According to LDA, Na2ScPS4 (P2/m) has an E_form of -1.22 eV per atom.
At the r²SCAN level, CuTiSnS4 (Imma) shows a density of states at the Fermi level of 0.28 per eV per atom.
At the PBEsol level, PuGa3 (Pm-3m) shows a cell volume per atom of 18.4 Å³ per atom.
According to HSE06, PtFe2Pd (P4/mmm) has a net magnetization of 1.82 μ_B/atom.
According to r²SCAN+SOC, free carriers (electrons) in beta-calcium tetraborate has a thermopower at 600 K for a doping level of 1e+18 cm⁻³ of -691 μV K⁻¹, a thermopower at 600 K for a doping level of 1e+19 cm⁻³ of -493 μV K⁻¹, a thermopower at 600 K for a doping level of 1e+20 cm⁻³ of -298 μV K⁻¹ and a thermopower at 600 K for a doping level of 1e+21 cm⁻³ of -125 μV K⁻¹.
At the r²SCAN+SOC level, electrons in Ba5Zn2(BO3)4F2 (C2/c) shows a thermopower at 600 K for a doping level of 1e+18 cm⁻³ of -517 μV K⁻¹, a thermopower at 600 K for a doping level of 1e+19 cm⁻³ of -321 μV K⁻¹ and a thermopower at 600 K for a doping level of 1e+20 cm⁻³ of -141 μV K⁻¹.
According to HSE06, CrTiS4 (P2/m) has a computed band gap of 0.00 eV.
At the r²SCAN level, Cu10In7 (C2/m) shows a cell volume per atom of 16.1 Å³ per atom.
According to r²SCAN+rVV10 and r²SCAN, boron nitride (Fmm2) has a conduction-band Fröhlich electron–phonon coupling constant of 0.437, an e⁻ polaron binding energy of 78 meV, a conduction-band polaron mass of 0.52 m₀, a hole Fröhlich parameter α_h of 0.566, an E_bind of the hole polaron of 100 meV and a hole-polaron mass m_pol of 1.0 m₀.
At the r²SCAN+rVV10 level, rock-salt MgO (100) covered by hexagonal AlN (10-10) shows a work of separation per unit area of 1.42 J/m², a shortest distance across the interface of 1.86 angstrom and an interface dipole (ID) of 1.77 eV.
According to HSE06, Sr3In2O5Se (P4/mmm) has a computed band gap of 1.83 eV.
According to r²SCAN, LaCo3Ga2 (P6/mmm) has a n(Ga 4s) per atom summed over filled states of 1.2, a Ga 4s-band center vs. E_F (occupied states) of -7.02 eV, a n(Ga 4p) per atom summed over filled states of 2.4 and a Ga 4p-band center vs. E_F (occupied states) of -3.26 eV.
At the HSE06 level, L12 CrPt3 (Pm-3m) (+2.25% biaxial strain in the (110) plane, other dimensions held) shows a min. optical phonon freq. at Γ (imag. as negative) of 107.4 1/cm.
According to r²SCAN+rVV10, AgCl2F2 (P4/mbm) has an electron effective mass of 2.70 m₀.
According to r²SCAN+rVV10, against HSE06's band edges, Fe on Sb's site in ScSb3Te6 (R-3m) has a defect-related photoluminescence (PL) peak energy of 0.53 eV.
According to r²SCAN, a BaNb4O11(11-20) slab (P6_322) has a specific surface energy of 0.83 J/m².
At the r²SCAN level, Na2EuIO6 (P2_1/c) shows an electric field gradient (EFG) V_zz at sodium nuclei of -0.71 ×10²¹ V/m², an asymmetry parameter η of the Na EFG tensor of 0.20, an abs(C_Q) for Na of 1.78 MHz, a frequency of the uppermost Na NQR line of 0.896 MHz, an electric field gradient (EFG) V_zz at iodine nuclei of 1.06 ×10²¹ V/m² and an asymmetry parameter η of the I EFG tensor of 0.53.
According to r²SCAN, CaLaAgHgO4 (P2/m) has an E_form of -2.14 eV per atom.
At the r²SCAN level, Mg8Ag2In (Imm2) shows a real part of the relative permittivity at 633 nm of -28 and an absorptive part ε_2 of the complex permittivity for 633 nm light of 21.
According to r²SCAN+rVV10 with HSE06 band edges, F at the O position (F_O) in diselenium pentoxide (P2_1/c) (Wyckoff position 4e at (0.21, 0.61, 0.88), chemical potentials fixed by the host's decomposition products) (remark: further charges may be stable) has a midgap formation energy of 0.28 eV.
According to r²SCAN+rVV10, K2LaCeTe4 (P2/m) has a net magnetization of 0.00 μ_B/atom.
According to r²SCAN+U, dilithium nickel tetrafluoride (Imma) has a net magnetization of 0.00 μ_B/atom.
At the r²SCAN+U level, NbV3O8 (Immm) shows a cell volume per atom of 10.4 Å³ per atom.
According to r²SCAN, CaZnTeO5 (C2/c) has a minimum Te–O interatomic distance of 1.89 angstrom, a minimum Zn–O interatomic distance of 1.92 angstrom and a minimum Ca–O interatomic distance of 2.40 angstrom.